{"compound": "Re3S3I2Cl", "space_group": "P-1", "method": "PBE", "E_form [eV atom⁻¹]": -0.52}
{"compound": "2H-silicon carbide", "system": "+1.5% (0001) biaxial strain", "experimental value": "unstrained SiC (phase not stated): transverse speed of sound = 7.6 km/s (macroscopically isotropic), Debye temperature = 1200 K (298 K)", "method": "PBEsol", "transverse elastic wave velocity in the polycrystal [km/s]": 7.577, "Debye temperature from elastic wave velocities [K]": 1127}
{"compound": "orthorhombic Mg3Hg2Sn", "space_group": "Pmma", "method": "PBEsol", "net magnetic moment μ [μB/atom]": 0.00}
{"compound": "orthorhombic KSmF4", "space_group": "Pnma", "method": "r2SCAN0", "remark": "4f levels left out", "calculated minimum direct band gap [eV]": 10.91}
{"compound": "orthorhombic chromium dihydride (CrH2)", "space_group": "Pnnm", "method": "r2SCAN", "density [g/cm3]": 4.00, "E_hull (compound itself excluded from the hull) [meV/atom]": 45, "crystal binding energy relative to isolated atoms [eV atom⁻¹]": 2.68, "total density of states (TDOS) at E_F [per eV per atom]": 0.35}
{"compound": "tetragonal NaTmF4", "space_group": "P4/nbm", "method": "r2SCAN", "density [g/cm3]": 5.89}
{"compound": "rhombohedral LiSn2Sb2Te", "space_group": "R-3m", "method": "r2SCAN", "net magnetic moment μ [μB/atom]": 0.00}
{"compound": "orthorhombic TlAgSe", "space_group": "Pnma", "experimental value": "density = 8.93 g/cm³ (TiNiSi type, X-ray diffraction)", "method": "r2SCAN", "density [g/cm3]": 8.74, "E_hull (compound itself excluded from the hull) [meV/atom]": -12, "crystal binding energy relative to isolated atoms [eV atom⁻¹]": 2.81}
{"compound": "orthorhombic cobalt(III) phosphate (CoPO4)", "space_group": "Cmcm", "method": "r2SCAN+U", "net magnetic moment μ [μB/atom]": 0.00}
{"compound": "CdAlBO4", "space_group": "I-4", "method": "r2SCAN", "density [g/cm3]": 4.49, "crystal binding energy relative to isolated atoms [eV atom⁻¹]": 5.66}
{"compound": "trigonal HfTa2CN2", "space_group": "P3m1", "method": "PET-MAD-S 1.6 (machine-learned potential)", "volume per atom [Å^3/atom]": 11.2}
{"compound": "rhombohedral Ta2Mo3", "space_group": "R-3m", "method": "PBEsol", "basal-plane ρλ [10⁻¹⁶ Ω m²]": 8.243, "ρ_0 × λ (∥ c) [10⁻¹⁶ Ω m²]": 10.56, "ν_VRH": 0.319, "isotropic aggregate V_P [km/s]": 5.417, "transverse elastic wave velocity in the polycrystal [km/s]": 2.793, "Debye temperature from elastic wave velocities [K]": 368.3}